Calculated properties

formula  space group  system  theory  remark  result
(010)-oriented Br$_{6}$Na$_{3}$Y surface  P2$_{1}$/c, monoclinic  top layer half a plane of Br, then half a plane of Br, Na, Br, NaY, Br, Na, 2 Br, 2 Br and Na  r2SCAN+rVV10  -  outer atoms move out from slab middle (Br) -0.16 Å
SrO2  Cmcm  +1% biaxial strain in the (001) plane  r2SCAN+D3(BJ)  -  energy relative to the unstrained cell 1.479 meV/atom; mean in-plane stress, positive in tension 1.345 GPa
AlIn$_{7}$Sb$_{8}$  F$\bar{4}$3m, cubic  -  r2SCAN+rVV10  -  volume 33.9 Å³/atom
As$_{3}$H$_{5}$O$_{10}$  P$\bar{1}$, triclinic  -  r2SCAN+rVV10  -  layer thickness between outermost nuclei 5.82 Å; layer spacing in the crystal 5.42 Å; shortest contact between layers 1.64 Å
CeN$_{6}$Pm$_{2}$Pr$_{3}$  C2/m, monoclinic  -  DFT-r2SCAN  -  absorption of a small sphere in water (400 to 700 nm) 12 μm²/μm³; absorption of a small sphere in water (700 to 1350 nm) 11 μm²/μm³
PtRh$_{2}$Sb  Immm, orthorhombic  -  DFT-r2SCAN  -  states at the Fermi level per eV per atom of its element (Rh 4d) 1.41; states at the Fermi level per eV per atom of its element (Pt 5d) 1.17; states at the Fermi level per eV per atom of its element (Sb 5s) 0.027; states at the Fermi level per eV per atom of its element (Sb 5p) 0.19
Sn3GePb10  R3m  -  PET-MAD-S 1.6 (machine-learned potential)  -  volume 38.7 Å³/atom
C$_{2}$Cr$_{4}$GeZn  P$\bar{6}$m2, hexagonal  -  DFT-r2SCAN  -  reflectance (450 nm) 47 %; reflectance (550 nm) 49 %; reflectance (633 nm) 53 %; reflectance (650 nm) 55 %
In$_{3}$La$_{9}$O$_{2}$  P$\bar{3}$m1, trigonal  -  DFT-r2SCAN  -  shear modulus 27 GPa; Young's modulus 70 GPa
sellaite (F$_{2}$Mg)  -  $\mathrm{Li_{Mg}}$  r2SCAN with HSE06 band edges  further charges may be stable  emission width at 300 K (electron capture at charge 0) 0.88 eV
C$_{6}$H$_{7}$BrO$_{3}$  P2$_{1}$2$_{1}$2$_{1}$, orthorhombic  -  r2SCAN+rVV10  -  electrons per atom (filled shells, C 2p) 2.6; band centre from the valence band top (filled shells, C 2p) -4.94 eV; electrons per atom (filled shells, H 1s) 0.6; band centre from the valence band top (filled shells, H 1s) -5.60 eV; electrons per atom (filled shells, O 2p) 4.6; band centre from the valence band top (filled shells, O 2p) -3.60 eV
Mo2VSe2Te4  P3m1  +1% biaxial strain in the (0001) plane  rev-vdW-DF2  -  net magnetic moment 0.09 μB/atom